Formula; Space group; Functional; Result
Sr3SeS2; P-3m1; r2SCAN+rVV10; "energy above the convex hull 5 meV atom⁻¹; cohesive energy 4.90 eV atom⁻¹; crystal density 3.98 g/cc"
CsTlCdF6; Imma; DFT-r2SCAN; "energy above the convex hull 44 meV atom⁻¹; cohesive energy 3.41 eV atom⁻¹; crystal density 5.09 g/cc; DFT+SOC formation energy -2.378 eV atom⁻¹"